Computed values

Compound	Space group	Theory	Result
Ir2HfGa	I4/mmm	r2SCAN	electrons per atom (filled shells, Ir 5d) 8.0; band centre from the Fermi level (filled shells, Ir 5d) -3.14 eV; electrons per atom (filled shells, Hf 5d) 3.0; band centre from the Fermi level (filled shells, Hf 5d) -3.63 eV; electrons per atom (filled shells, Ga 4s) 1.1; band centre from the Fermi level (filled shells, Ga 4s) -7.73 eV
NaInOSe	Pmc21, orthorhombic	r2SCAN	electrons per atom (filled shells, Se 4p) 4.7; band centre from the valence band top (filled shells, Se 4p) -1.06 eV
La3YBi5	P63/mcm, hexagonal	r²SCAN+rVV10	electrons per atom (filled shells, La 5d) 2.0; electrons per atom (filled shells, La 4f) 0.2; band centre from the Fermi level (filled shells, La 4f) -1.11 eV; electrons per atom (filled shells, Y 4d) 2.1; electrons per atom (filled shells, Bi 6s) 1.7; band centre from the Fermi level (filled shells, Bi 6s) -10.51 eV
PtTe4Cl	C2/m, monoclinic	r²SCAN+rVV10	electrons per atom (filled shells, Cl 3p) 5.5; band centre from the valence band top (filled shells, Cl 3p) -3.07 eV
ScAu6In	C2/m, monoclinic	r2SCAN	electrons per atom (filled shells, Sc 3d) 1.9; band centre from the Fermi level (filled shells, Sc 3d) -2.91 eV; electrons per atom (filled shells, Au 5d) 9.7; band centre from the Fermi level (filled shells, Au 5d) -4.76 eV; electrons per atom (filled shells, In 5s) 1.4; band centre from the Fermi level (filled shells, In 5s) -6.02 eV
ScNiIr2B	P4/mmm	r2SCAN	electrons per atom (filled shells, B 2p) 2.7; band centre from the Fermi level (filled shells, B 2p) -5.56 eV
Ni6IrZn2	C2/m, monoclinic	r2SCAN	electrons per atom (filled shells, Ni 3d) 8.9; band centre from the Fermi level (filled shells, Ni 3d) -1.78 eV; electrons per atom (filled shells, Ir 5d) 8.0; band centre from the Fermi level (filled shells, Ir 5d) -3.97 eV; electrons per atom (filled shells, Zn 3d) 10; band centre from the Fermi level (filled shells, Zn 3d) -7.32 eV
Mn3PdPt4	Cmmm, orthorhombic	r2SCAN	electrons per atom (filled shells, Mn 3d) 5.5; band centre from the Fermi level (filled shells, Mn 3d) -3.06 eV; electrons per atom (filled shells, Pd 4d) 9.3; band centre from the Fermi level (filled shells, Pd 4d) -2.94 eV; electrons per atom (filled shells, Pt 5d) 9.1; band centre from the Fermi level (filled shells, Pt 5d) -3.29 eV
Hf6SnSb2	P-62m, hexagonal	r2SCAN	electrons per atom (filled shells, Sb 5s) 1.4; band centre from the Fermi level (filled shells, Sb 5s) -10.92 eV; electrons per atom (filled shells, Sb 5p) 3.6; band centre from the Fermi level (filled shells, Sb 5p) -4.31 eV
TiVMoZn	P4mm, tetragonal	r2SCAN	electrons per atom (filled shells, Ti 3d) 3.0; band centre from the Fermi level (filled shells, Ti 3d) -1.63 eV; electrons per atom (filled shells, V 3d) 4.0; band centre from the Fermi level (filled shells, V 3d) -1.62 eV; electrons per atom (filled shells, Mo 4d) 5.5; band centre from the Fermi level (filled shells, Mo 4d) -2.13 eV
Zr3RhIr2Ga3	P-62m, hexagonal	r2SCAN	electrons per atom (filled shells, Zr 4d) 2.9; band centre from the Fermi level (filled shells, Zr 4d) -2.75 eV; electrons per atom (filled shells, Rh 4d) 8.3; band centre from the Fermi level (filled shells, Rh 4d) -2.77 eV; electrons per atom (filled shells, Ir 5d) 8.0; band centre from the Fermi level (filled shells, Ir 5d) -3.21 eV
Ni6Ge2Si	P-62m, hexagonal	r2SCAN	electrons per atom (filled shells, Ni 3d) 8.9; band centre from the Fermi level (filled shells, Ni 3d) -2.06 eV; electrons per atom (filled shells, Ge 4s) 1.5; band centre from the Fermi level (filled shells, Ge 4s) -9.74 eV; electrons per atom (filled shells, Ge 4p) 3.1; band centre from the Fermi level (filled shells, Ge 4p) -4.39 eV